Holes in beta-AuSe (C2/m) was studied in HSE06 + spin-orbit coupling, where its absolute Seebeck coefficient S(T = 300 K) at doping level N = 1e+18 cm⁻³ equals 119 μV/K, its absolute Seebeck coefficient S(T = 300 K) at doping level N = 1e+19 cm⁻³ equals 249 μV/K, its absolute Seebeck coefficient S(T = 300 K) at doping level N = 1e+20 cm⁻³ equals 120 μV/K and its absolute Seebeck coefficient S(T = 300 K) at doping level N = 1e+21 cm⁻³ equals 35 μV/K.